DFT results

Ga2Sr3O6 in I4/mmm | r²SCAN+U | cell volume per atom 14 Å^3/atom
PdCsBr3 in C2/m, +3% equibiaxial strain in (100) | PET-OMat-S (machine-learned potential) | cell volume per atom 42 Å^3/atom
Sn3Pd4Mg in I4/mmm | DFT-r2SCAN | cell volume per atom 18 Å^3/atom
Al3BaGe3 in Pm-3n | DFT-r2SCAN | cell volume per atom 25 Å^3/atom